HSE06 + SOC gives holes in the valence band of TaNbO$_{5}$ [Cc] a S at carrier concentration 1e+18 cm⁻³ and T = 900 K of 812 μV K⁻¹, a S at carrier concentration 1e+19 cm⁻³ and T = 900 K of 614 μV K⁻¹, a S at carrier concentration 1e+20 cm⁻³ and T = 900 K of 417 μV K⁻¹ and a S at carrier concentration 1e+21 cm⁻³ and T = 900 K of 226 μV K⁻¹.
HSE06 gives Sr$_{4}$GeSI$_{2}$ [P2/m] a calculated band gap of 0.65 eV.
r2SCAN gives Cu$_{2}$Au$_{4}$AlSn [R$\bar{3}$m] a magnitude of e²qQ/h at the Al site of 1.46 MHz, a highest NQR transition frequency for Al of 0.438 MHz, a principal EFG component V$_{zz}$ at the Sn site of 6.11 ×10²¹ V/m² and an asymmetry parameter of the electric field gradient at Sn of 0.00.
r2SCAN predicts that Mg3CrH7 [Cmcm] has an orbital-resolved DOS at E$_{F}$ for Cr 3d (eV⁻¹ per Cr atom) of 0.49 and an orbital-resolved DOS at E$_{F}$ for H 1s (eV⁻¹ per H atom) of 0.002.
r2SCAN shifted to the HSE06 gap gives Na$_{2}$ScInSe$_{4}$ [P2/m] a refractive index n (λ → ∞) of 2.58, an ε$_{inf}$ of 6.65, an index of refraction at 589 nm of 2.92, a long-wavelength Δn of 0.232, a Δn at 589 nm of 0.456 and an optical absorption edge at 1 μm⁻¹ (direct transitions only) of 1.82 eV.
r2SCAN + SOC gives AgHg(BF4)F2 [P1] a VB spin splitting of 70 meV and a conduction-band spin splitting of 0.00 meV.
r2SCAN gives KTbCu$_{2}$F$_{8}$ [I422] a conduction-band density-of-states effective mass of 33 m_e, a N$_{c}$ at room temperature of 4.7e+21 per cm³, an energy difference from the first conduction band to the next with the same spin of 0.00 eV, a density of states effective mass of holes of 24 m_e, a N$_{V}$ (300 K) of 3e+21 per cm³ and a separation of the two highest valence bands in the VBM spin channel of 0.00 eV.
r2SCAN gives Mn$_{5}$Ge$_{3}$C [P6$_{3}$/mcm] a bulk modulus K of 119 GPa.